crystal & symmetry & method & calculated monolayer band gap [eV] \\
\hline
GdHIF & R-3m, rhombohedral & HSE06 hybrid DFT & 4.46 \\